With HSE, we obtain for I (Cmcm) a calculated direct gap Eg^dir of 2.03 eV. When I (Cmce) is measured, the band gap is 1.3 eV.
Calculations on Lu(OH)2Cl (No. 11) with HSE yield a calculated direct gap Eg^dir of 6.39 eV.
Calculations on SnI3 (No. 146) with r2SCAN+rVV10 yield a calculated direct gap Eg^dir of 0.52 eV.
With r2SCAN+D4, we obtain for C6H2O2Cl2 (No. 14) a calculated direct gap Eg^dir of 2.03 eV.